Simulation summary

compound & space group & method & result \\
\hline
NO$_{6}$Cl & #15 & r2SCAN+rVV10 & electron effective mass at 2° from [101] 14 mₑ \\
orthorhombic TiGd$_{2}$O$_{5}$ & - & DFT-r2SCAN & electron effective mass along the b axis 2.0 mₑ; electron effective mass along [100] 7.0 mₑ; electron effective mass along c 16 mₑ \\
BaUPO2 & Cmcm & DFT-r2SCAN & electron effective mass along [100] 0.97 mₑ; electron effective mass along c 1.2 mₑ; electron effective mass along the b axis 43 mₑ \\
MgCaP$_{2}$O$_{7}$ & #2 & DFT-r2SCAN & electron effective mass at 18° from the normal to the ab plane 0.47 mₑ; electron effective mass at 18° from [110] 0.51 mₑ; electron effective mass at 15° from [1$\bar{1}$$\bar{1}$] 0.56 mₑ \\
GaPO$_{4}$ & #82 & DFT-r2SCAN & electron effective mass in the ab plane 0.57 mₑ; electron effective mass along c 0.53 mₑ \\
HfMnSe$_{3}$ & #40 & r2SCAN+rVV10 & electron effective mass along [100] 0.30 mₑ; electron effective mass along the b axis 2.9 mₑ; electron effective mass along c 4.7 mₑ \\
FeCsBr$_{4}$ & #62 & r2SCAN+U+rVV10 & electron effective mass along the b axis 2.1 mₑ \\
KVO3 & P21/m & DFT-r2SCAN & electron effective mass along the b axis 2.7 mₑ \\
KYGeSe4 & P21 & r2SCAN+rVV10 & electron effective mass along the b axis 0.48 mₑ; electron effective mass at 3° from the a axis 2.5 mₑ; electron effective mass at 3° from the normal to the ab plane 26 mₑ \\
NpAgCsS$_{3}$ & #63 & r2SCAN+rVV10 & electron effective mass along [100] 2.9 mₑ; electron effective mass along c 3.5 mₑ; electron effective mass along the b axis 38 mₑ \\
LaAsOSe$_{2}$ & #129 & r2SCAN+rVV10 & electron effective mass in the ab plane 0.11 mₑ; electron effective mass along c 7.3 mₑ \\
HfNaRbF$_{6}$ & #163 & DFT-r2SCAN & electron effective mass in the ab plane 0.61 mₑ; electron effective mass along c 0.63 mₑ \\
CdRbGeP$_{2}$ & #2 & r2SCAN+rVV10 & electron effective mass at 3° from [01$\bar{1}$] 0.37 mₑ; electron effective mass at 25° from [1$\bar{1}$$\bar{1}$] 1.0 mₑ; electron effective mass at 6° from [111] 1.5 mₑ \\
Cr$_{2}$HgBaO$_{8}$ & #148 & DFT-r2SCAN & electron effective mass in the ab plane 2.7 mₑ; electron effective mass along c 39 mₑ \\
Zn$_{2}$Si$_{2}$As$_{3}$P & #5 & DFT-r2SCAN & electron effective mass along the b axis 0.30 mₑ; electron effective mass m$_{e}$* at 4° from c 0.40 mₑ; m$_{n}$* at 4° to the bc-plane normal 0.45 mₑ \\
C$_{9}$H$_{7}$N$_{3}$OS & #2 & r2SCAN+rVV10 & electron effective mass at 2° from the b axis 3.9 mₑ; electron effective mass at 25° from [10$\bar{1}$] 11 mₑ; electron effective mass at 15° from [1$\bar{1}$1] 32 mₑ \\
Cs3RbOs2O8 & P-3m1 & DFT-r2SCAN & electron effective mass in the ab plane 12 mₑ; electron effective mass along c 42 mₑ \\
Li2Nb(PO4)2 & Pnnm & DFT-r2SCAN & electron effective mass along [100] 2.6 mₑ; electron effective mass along the b axis 4.5 mₑ; electron effective mass along c 5.8 mₑ \\
C$_{4}$N$_{4}$S$_{4}$Cl$_{2}$ & #61 & r2SCAN+rVV10 & electron effective mass along c 1.2 mₑ; electron effective mass along the b axis 1.7 mₑ; electron effective mass along [100] 7.6 mₑ \\
CeB$_{12}$H$_{12}$ & #159 & DFT-r2SCAN & electron effective mass in the ab plane 3.8 mₑ; electron effective mass along c 10 mₑ \\
Cs$_{2}$Ge$_{4}$O$_{7}$ & #164 & DFT-r2SCAN & electron effective mass in the ab plane 0.60 mₑ; electron effective mass along c 1.9 mₑ \\
Ga$_{2}$MgBr$_{4}$ & #12 & r2SCAN+rVV10 & electron effective mass at 16° from the a axis 0.78 mₑ; electron effective mass along the b axis 0.87 mₑ; electron effective mass at 16° from the normal to the ab plane 1.8 mₑ \\
CaBrCl & #156 & r2SCAN+rVV10 & electron effective mass in the ab plane 0.77 mₑ; electron effective mass along c 1.8 mₑ \\
Rb5RuO4F2 & Amm2 & DFT-r2SCAN & electron effective mass along c 7.0 mₑ; electron effective mass along [100] 47 mₑ \\